AlP (Pm-3n) | DFT-r2SCAN | cell volume (12 atoms): 303.7 Å³